Compound; Space group; Theory; Calculated direct band gap [eV]; Calculated E_g (with SOC) [eV]
RhPO4; Imma; HSE06 hybrid DFT; 3.17; 3.14